Calculations on Sr3ZnRu2O9 (space group P21/c) with r²SCAN yield an antiferromagnetic ordering temperature of 183 K, a mean-field transition temperature TMF of 341 K, a θCW of -498 K, a magnon bandwidth of 58 meV and a maximum magnon propagation speed of 28 km/s. Calculations on monoclinic Co₂Y₂Zn (space group C2/c) with r²SCAN yield an antiferromagnetic ordering temperature of 172 K, a mean-field transition temperature TMF of 456 K and a θCW of 159 K. Calculations on La2CoSnO6 (space group P21/c) with r2SCAN+U yield an antiferromagnetic ordering temperature of 6.3 K, a mean-field transition temperature TMF of 12 K, a θCW of -25 K, a magnon bandwidth of 3.3 meV and a maximum magnon propagation speed of 2.0 km/s. With r²SCAN, we obtain for monoclinic Cr₂S₄V (space group C2/m) (remark: With all its spins parallel, the crystal lies 158 meV per spin above this order in r2SCAN, which is far more than in the model. So its spins don't follow the model, and none of these values can be relied on) an antiferromagnetic ordering temperature of 189 K, a mean-field transition temperature TMF of 511 K and a magnon bandwidth of 152 meV.